Simulation summary

With MACE-MPA-0 (machine-learned potential), we obtain for Ba4BiO6 (space group No. 167) an elastic constant C44 of 31.09 GPa, a Poisson's ratio (Hill average) of 0.308, a longitudinal speed of sound in a polycrystal of 4.035 km/s, a transverse speed of sound in a polycrystal of 2.124 km/s and an elastic Debye temperature of 261.3 K.
Calculations on potassium nickel trichloride (space group No. 194) with r2SCAN+U shifted to the HSE06 gap yield a refractive index at 589 nm (across c) of 1.75 and a refractive index at 589 nm (along c) of 1.79.
Calculations on Ta2RuPdSn2 (space group No. 122) with r2SCAN shifted to the HSE06 gap yield a refractive index at long wavelengths of 4.27, an electronic permittivity of 18.2, a refractive index at 589 nm of 6.42, a birefringence at long wavelengths of 0.011, a birefringence at 589 nm of 0.213 and an onset of direct absorption at 1 per μm of 1.79 eV.
Calculations on ZnBeGe2N4 (space group No. 7) with DFT (r2SCAN) yield a calculated least direct gap of 3.06 eV.
With hybrid DFT (HSE06), we obtain for NaHfS2 (space group No. 166) a lowest optical phonon at the zone centre (negative if imaginary) of 135.7 cm⁻¹.
With DFT (r2SCAN), we obtain for Co2Ge (space group Pnma) a density of 9.30 g/cm³, an energy above competing phases of 83 meV/atom, a cohesive energy of 4.43 eV/atom and a states at Fermi level of 0.58 per eV per atom. In experiments on Co2Ge (hexagonal, P63/mmc), the density is 8.91 g/cm³ (theoretical).
With DFT (r2SCAN), we obtain for Ca2ZnAl (space group No. 123) a resistivity times mean free path along worst axis of 16.4 ×10⁻¹⁶ Ω m².
Calculations on CaLa2Au3 (space group No. 123) with DFT (r2SCAN) yield a mean Bader basin volume (Ca) of 14.6 Å³, a mean Bader basin volume (La) of 22.3 Å³ and a mean Bader basin volume (Au) of 32.1 Å³.
Calculations on KHgF3 (space group No. 221) with r2SCAN+SOC (remark: The undoped crystal's own electrons and holes change the coefficient by 10 μV/K or more up to 10¹⁸ per cm³ at 900 K, and the second set's often at heavier doping and lower temperature too. Those values hang on the gap, and on giving electrons and holes the same relaxation time. r2SCAN usually makes a gap too narrow. HSE06 gives these bands a gap of 2.16 eV) yield a undoped conductivity over relaxation time (600 K) of 0.0011 ×10¹⁸ per Ω m s and a undoped conductivity over relaxation time (900 K) of 0.038 ×10¹⁸ per Ω m s.
Calculations on YPd4In6 (space group I-42m) with DFT (r2SCAN) yield an interband ε2 (0.5 eV) of 37, an interband ε2 (0.75 eV) of 36, an interband ε2 (1 eV) of 41, an interband ε2 (1.25 eV) of 28, an interband ε2 (1.5 eV) of 18 and an interband ε2 (2 eV) of 25.
With DFT (r2SCAN), we obtain for MnPd2Au (space group No. 225) a nearest neighbours (Mn–Pd) of 2.73 Å and a nearest neighbours (Pd–Au) of 2.73 Å.
Calculations on DyMn2Si2 (space group No. 139) with DFT (r2SCAN) yield an elastic constant (C11) of 216 GPa, an elastic constant (C12) of 109 GPa, an elastic constant (C13) of 74.8 GPa, an elastic constant (C33) of 227 GPa, an elastic constant (C44) of 108 GPa and an elastic constant (C66) of 122 GPa.
With DFT (r2SCAN), we obtain for Y3Ni2Ge7 (space group No. 65) an interband ε2 (3 eV) of 15 and an interband ε2 (5 eV) of 8.8.
Calculations on α-titanium (space group No. 194) with DFT (r2SCAN) yield a lattice constant a of 2.936 Å, a lattice constant c of 4.635 Å, a density of 4.595 g/cm³, a mean distance to the nearest neighbour of 2.871 Å, a shortest distance from Ti to its first shell of neighbours of 2.871 Å and a longest distance from Ti to its first shell of neighbours of 2.936 Å. In the lab, it shows a = 2.95, c = 4.68 Å (hcp (α), 293 K, X-ray diffraction) and a density of 4.5 g/cm³ (α, hexagonal).
With r2SCAN+rVV10 with HSE06 band edges, we obtain for a substitutional Zr impurity at the Bi site (Zr(Bi)) in Bi3InSn2Se8 (space group No. 12) (2a (0, 0, 0), allowed μi giving the lowest defect ΔHf) a formation energy with Fermi level in mid gap of 0.27 eV.
Calculations on BaCu5ZnP2 (space group No. 123) with DFT (r2SCAN) yield a shear modulus of 35.7 GPa, a Young's modulus of 93.9 GPa, a Poisson ratio of 0.32, a density of 6.64 g/cm³, a hydrostatic bulk modulus of 84.8 GPa and a universal anisotropy index of 2.2.
With DFT (r2SCAN), we obtain for Mg4Co2In5 (space group No. 10) a plasma frequency of 3.75 eV, a rms Fermi velocity of 5.02 ×10⁵ m/s, a resistivity times mean free path of 19.4 ×10⁻¹⁶ Ω m², a lowest plasma frequency of 2.82 eV, a highest plasma frequency of 4.45 eV and a resistivity times mean free path along best axis of 14.4 ×10⁻¹⁶ Ω m².
Calculations on NbSn2 (space group Fddd) with DFT (r2SCAN) yield a mean interband ε2 from 800 to 2500 nm of 35.
With r2SCAN+rVV10, we obtain for Cs2AgScF6 (space group No. 225) a density-of-states mass of the electrons of 0.59 mₑ, a density-of-states mass of the holes of 22.04 mₑ, an electrons' least distance to the next band, among the states near their edge of 1.01 eV, an electron mass in the lightest direction of 0.61 mₑ, an electron mass in the heaviest direction of 0.61 mₑ and a distance from the electrons' edge to the other spin's of 0.00 eV.
With HISS, we obtain for In6P3AsSb2 (space group No. 156) (-1% uniaxial strain parallel to [1-100]) a volume of 28 Å³/atom.
With DFT (r2SCAN), we obtain for Hf(AsO4)F (space group No. 12) (evaluated at temperature T = 300 K) a median free path (heat carriers) of 27 nm, a median speed (heat carriers) of 3.0 km/s and a median lifetime (heat carriers) of 8.1 ps.
Calculations on the K2Pt(110) [Fm-3m]/CuGaS2(110) [I-42d] interface with r2SCAN+rVV10 yield a work of separation of 1.01 J/m², a shortest distance across of 2.39 Å and an interface dipole of -2.47 eV.
Calculations on p-type conduction in Ag2CdSiTe3S (space group No. 8) with HSE06+SOC yield a Seebeck coefficient at 600 K (doping 1e+18 per cm³) of 598 μV/K, a Seebeck coefficient at 600 K (doping 1e+19 per cm³) of 401 μV/K, a Seebeck coefficient at 600 K (doping 1e+20 per cm³) of 220 μV/K and a Seebeck coefficient at 600 K (doping 1e+21 per cm³) of 88 μV/K.
With HSE06+SOC, we obtain for holes in Sr3LaTa3O12 (space group R3m) a Seebeck coefficient at 300 K (doping 1e+18 per cm³) of 645 μV/K, a Seebeck coefficient at 300 K (doping 1e+19 per cm³) of 448 μV/K, a Seebeck coefficient at 300 K (doping 1e+20 per cm³) of 265 μV/K and a Seebeck coefficient at 300 K (doping 1e+21 per cm³) of 125 μV/K.